Computed values

We ran r²SCAN on Sr2ScCrAsO3 (P4/nmm) and found that its largest spin moment within a sphere is 3.11 μB.

We ran r²SCAN on CaBi(BO$_{3}$)$_{2}$ (R$\bar{3}$) (at 600 K) and found that its cubic forces at classical thermal displacements percent of harmonic is 22, its four phonon percent of heat carrying phonons scattering is 15 and its tunnelling percent of conductivity is 22.

When GaAl$_{2}$B$_{2}$N$_{5}$ (Imm2) (at 2 GPa) is calculated with LDA, the calculated smallest direct gap is 2.891 eV.

We ran r2SCAN+U on Ni$_{3}$Fe(PO$_{4}$)$_{4}$ (Pm) and found that its states at the Fermi level per eV per atom of its element (Ni 3d) is 0.17, its states at the Fermi level per eV per atom of its element (Fe 3d) is 0.11, its states at the Fermi level per eV per atom of its element (P 3p) is 0.004 and its states at the Fermi level per eV per atom of its element (O 2p) is 0.14.

When Nb$_{3}$CoC$_{4}$ (Pm$\bar{3}$m) is calculated with r²SCAN, the net moment is 0.2 μB/atom.

When Ca7Mg2N6 (C2/m) is calculated with r²SCAN, the nearest neighbours (Mg–N) is 2.15 Å and the nearest neighbours (Ca–N) is 2.40 Å.

Experimentally, PtS (tetragonal, B17, P42/mmc) has a band gap of 0.64 eV (polycrystal, thermal gap, p-type). We ran HSE on platinum monosulfide (P4$_{2}$/m) (+0.75% biaxial strain in the (001) plane) and found that its calculated smallest direct gap is 1.296 eV, its energy relative to the unstrained cell is 1.557 meV/atom and its mean in-plane stress, positive in tension is 1.944 GPa.

We ran r²SCAN on Sr$_{3}$Ga$_{2}$N$_{4}$ (C2/c) and found that its rms displacement at 298 K (Sr, a) is 0.085 Å, its rms displacement at 298 K (Sr, b) is 0.083 Å, its rms displacement at 298 K (Sr, c) is 0.096 Å, its rms displacement at 298 K (Ga, a) is 0.071 Å, its rms displacement at 298 K (Ga, b) is 0.066 Å and its rms displacement at 298 K (Ga, c) is 0.071 Å.